First-principles data

Compound  Symmetry  Theory  Unit cell volume [Å³]  Number of formula units Z
MoRu4Al3  I4/mmm  MACE-MPA-0 (machine-learned potential)  224.0  2